## CuPtBiS3 [P212121], (001) surface, 12.5 Å film
PET-OMat-S (machine-learned potential) results
E_surf: 0.24 J/m²

## Cs2Y2S3Te [P3m1], (11-20) surface, 8.3 Å film
HSE06 results
E_surf: 0.40 J/m²

## CrMn2Si(110) slab [Fm-3m], film thickness 9.8 Å
r2SCAN results
remark: doubtful: it includes the strain energy of another functional's geometry
E_surf: 1.95 J/m²

## Gd2Re3B6 [C2/c], (11-1) surface, ending in B over Gd
r2SCAN results
E_surf: 2.07 J/m²

## Bi16Se3(0001) slab [R-3m]
r²SCAN+D4 results
E_surf: 0.20 J/m²

## CuTa2O6(001) slab [P-1], film thickness 5.9 Å
PBEsol results
remark: not the ground state
E_surf: 1.33 J/m²

## beta-Nb2C(10-10) slab, film thickness 6.2 Å
SevenNet-0 (machine-learned potential) results
E_surf: 2.44 J/m²

## CdBeTe2(210) slab [Pna21]
r²SCAN+rVV10 results
E_surf: 0.41 J/m²

## BaCuTeF(114) slab [P4/nmm]
r2SCAN results
E_surf: 0.45 J/m²

## ordered CdTe0.25Se0.75(010) slab [Pmm2]
r²SCAN+rVV10 results
E_surf: 0.43 J/m²

## Y24Al7TcO48 [P1], (11-1) surface
r2SCAN results
E_surf: 1.12 J/m²

## MoRu3(20-21) slab [P-6m2]
r2SCAN results
E_surf: 2.95 J/m²

## Sc6IrAg5(110) slab [Cmmm]
r2SCAN results
E_surf: 1.33 J/m²

## SrZrPd2(110) slab [P4/mmm], film thickness 9.6 Å
HSE06 results
remark: doubtful: it includes the strain energy of another functional's geometry
E_surf: 0.81 J/m²

## Ba9In4N(001) slab [I4/m], outermost layer Ba9In4N, subsurface Ba9In4N
r2SCAN results
E_surf: 0.43 J/m²

## YCuSb [P63/mmc], (10-14) surface
r2SCAN results
E_surf: 1.01 J/m²